{"compound": "Au3Mg2Pd2", "space_group": "C2/m", "method": "r2SCAN", "real part of the dielectric constant at a wavelength of 633 nm": -8.0, "ε2 at 633 nm": 13}
{"compound": "CrMnSe4", "space_group": "P2/m", "system": "two-dimensional structure, 2 layers thick", "method": "optPBE-vdW", "work function Φ [eV]": 5.70}
{"compound": "CuPt3Sn4Sr2", "space_group": "P-4m2", "method": "r2SCAN", "distance between the nearest copper and tin atoms [Å]": 2.66, "distance between the nearest platinum and tin atoms [Å]": 2.66, "distance between the nearest strontium and platinum atoms [Å]": 3.48}
{"compound": "KMg4Se6Y", "space_group": "P-3m1", "method": "r2SCAN", "mass density [g/cm^3]": 3.55, "energy relative to the most stable decomposition products [meV atom⁻¹]": 22, "cohesive energy [eV atom⁻¹]": 3.90}
{"compound": "Ag3NbSe2S2", "space_group": "Cmm2", "method": "r2SCAN+rVV10", "remark": "without LO-TO splitting", "highest-frequency Γ mode without LO–TO splitting [cm-1]": 386}
{"compound": "Ag5SbTe4", "space_group": "C2/m", "method": "r2SCAN+rVV10", "shear elastic modulus [GPa]": 13.9, "Young's modulus E [GPa]": 38.3, "negative ratio of transverse to axial strain": 0.38, "mass density [g/cm^3]": 7.62, "bulk modulus of elasticity [GPa]": 47.9, "universal anisotropy index (5G_V/GR + KV/KR − 6)": 1.6}
{"compound": "AsGaGe2Ti8", "space_group": "Pmm2", "system": "ISPIN = 1", "method": "r2SCAN", "mass density [g/cm^3]": 5.97, "cohesive energy [eV atom⁻¹]": 4.85, "electronic density of states at the Fermi level N(EF) [per eV per atom]": 0.237}
{"compound": "C8H6Br2O", "space_group": "P212121", "method": "r2SCAN+rVV10", "EFG Vzz (O) [×10²¹ V/m²]": -17.9, "EFG asymmetry (O)": 0.24, "magnitude of e²qQ/h at the O site [MHz]": 11.1, "highest O NQR frequency [MHz]": 3.29}
{"compound": "Hf2Au on SiGe(110)", "method": "r2SCAN", "interfacial energy γ [J/m^2]": 0.38}
{"compound": "a-Si0.71Li0.29Ox", "method": "r2SCAN+rVV10", "remark": "a learned potential made the glass", "average BEC of Li [e]": 1.06, "average BEC of O [e]": -1.64, "average BEC of Si [e]": 3.19}
{"compound": "Ni4B3/AlGaSb2(001) interface", "method": "r2SCAN with HSE06 band edges", "remark": "this method failed its lab check", "electron barrier height [eV]": 0.46, "hole barrier height [eV]": 0.39}
{"compound": "Ca3Ge2La", "space_group": "Pmc21", "method": "r2SCAN", "remark": "metallic, and in good metals electrons carry most of the heat", "ratio of bulk to shear moduli (K/G)": 1.80, "longitudinal sound velocity [km s⁻¹]": 4.33, "shear wave velocity [km s⁻¹]": 2.45, "average sound speed v_avg [km s⁻¹]": 2.72, "θD [K]": 265, "minimum lattice contribution to the thermal conductivity [W/mK]": 0.55}
{"compound": "CoCrP2Sr", "space_group": "I-4m2", "method": "r2SCAN", "fractional change in magnetic moment per fractional change in volume": 2.20, "bulk modulus of elasticity [GPa]": 66.4}
{"compound": "As2Cd2Sr", "space_group": "P-3m1", "method": "r2SCAN", "shear elastic modulus [GPa]": 32, "Young's modulus E [GPa]": 79}
{"compound": "RaSr5Te6", "space_group": "C2/m", "method": "r2SCAN+rVV10", "occupation n_5s per Te atom": 1.8, "occupied Te 5s band centre relative to the VBM [eV]": -9.57, "occupation n_5p per Te atom": 5.4, "occupied Te 5p band centre relative to the VBM [eV]": -1.21}
{"compound": "La3N2", "space_group": "P-3m1", "method": "r2SCAN+rVV10", "E_exf per unit area [meV/Å^2]": 90.28}
{"compound": "ordered ZnS0.75Se0.25", "space_group": "Pmn21", "method": "PBEsol", "volume [Å3/atom]": 20.0}
{"compound": "HfNi6Ge", "space_group": "P-6m2", "method": "PBEsol", "heat of formation [eV atom⁻¹]": -0.33}
{"compound": "GeN4SnZn2", "space_group": "Pmn21", "system": "temp. 300 K", "method": "r2SCAN", "median free path of the heat carriers [nm]": 380, "median group velocity vg of the heat carriers [km s⁻¹]": 3.3, "median lifetime of heat-carrying phonons [ps]": 100}
{"compound": "O4SmV", "space_group": "I41/a", "system": "temp. 600 K", "method": "r2SCAN", "median free path of the heat carriers [nm]": 15, "median group velocity vg of the heat carriers [km s⁻¹]": 3.0, "median lifetime of heat-carrying phonons [ps]": 3.9}
{"compound": "Ba2CaC6O6N6", "space_group": "R-3", "system": "La on Ca's site", "method": "r2SCAN with HSE06 band edges", "remark": "further charges may be stable", "zero-phonon line (ZPL) for hole capture at q = -1 [eV]": 4.91, "dFC (hole capture, initial charge state -1) [eV]": 1.37, "average phonon energy for hole capture in charge state -1 [meV]": 97, "classical barrier for nonradiative hole capture in charge state -1 [eV]": 2.29, "PL peak position for radiative hole capture by the -1 charge state [eV]": 3.54, "full width at half maximum of the emission band at 300 K for hole capture at charge -1 [eV]": 0.88}
{"compound": "Au2Ga9Sr3", "space_group": "Immm", "method": "r2SCAN", "hyperbolic window width [eV]": 0.00, "average interband ε₂ between 800 and 2500 nm": 48}
{"compound": "ordered Sn0.5Ge0.5O2", "space_group": "Cmmm", "method": "G₀W₀@r2SCAN", "one-shot GW band gap [eV]": 3.55}
{"compound": "Ba2AlTaO6", "space_group": "Fm-3m", "method": "r2SCAN", "distance between the nearest aluminum and oxygen atoms [Å]": 1.98, "distance between the nearest tantalum and oxygen atoms [Å]": 2.01, "distance between the nearest barium and oxygen atoms [Å]": 2.82}
{"compound": "GeSe4SnSr2", "space_group": "P2/m", "method": "r2SCAN+rVV10", "remark": "has imaginary modes", "wavenumber of the most imaginary phonon mode [cm-1]": -73, "maximum phonon wavenumber [cm-1]": 200, "frequency of the uppermost LO branch as q → 0 [cm-1]": 200}
{"compound": "Al3Cu2FeTi3", "space_group": "P-62m", "method": "r2SCAN", "lightness in the CIE L*a*b* color space": 78, "a*": 4, "CIE 1976 b* coordinate": 2, "chroma (C*ab)": 5}
{"compound": "C14H7F4NO", "space_group": "P-1", "method": "r2SCAN+rVV10", "calculated direct gap Eg^dir [eV]": 2.17}
{"compound": "F2HMn2O3P", "space_group": "Pnma", "method": "r2SCAN+U", "net magnetization [Bohr magnetons per atom]": 0.00}
{"compound": "AlGa2Zn8", "space_group": "C2/m", "method": "r2SCAN", "real part of the dielectric constant at a wavelength of 633 nm": -25, "ε2 at 633 nm": 33}
{"compound": "BaO6Ta2", "space_group": "Pbam", "method": "r2SCANh", "volume [Å3/atom]": 13.8}
{"compound": "ordered Zr0.5Ti1.5Fe", "space_group": "P4/mmm", "method": "r2SCAN", "Zr 4d projected DOS at the Fermi level (states/eV per Zr atom)": 1.29, "Ti 3d projected DOS at the Fermi level (states/eV per Ti atom)": 0.81, "Fe 3d projected DOS at the Fermi level (states/eV per Fe atom)": 0.47}
{"compound": "RbYGeO4", "space_group": "Pnma", "system": "(100) surface", "method": "r2SCAN+rVV10", "VBM depth below vacuum [eV]": 4.34}